Simulation summary

1. Ba7Cr(BO3)6 [P-1], at 600 K: r2SCAN+U lattice thermal conductivity κL of an individual 100 nm crystallite along the a axis 0.76 W/(m·K), b-axis κph within one 100 nm crystallite 0.77 W/(m·K), intragrain lattice thermal conductivity along c for a grain size of 100 nm 0.79 W/(m·K)
2. GdVO₄(100) with an YVO₄(100) overlayer: r2SCAN+rVV10 ideal work of separation (W_sep) 1.59 J m⁻², shortest interatomic distance across the interface 2.29 Å, interface dipole potential 0.0730 eV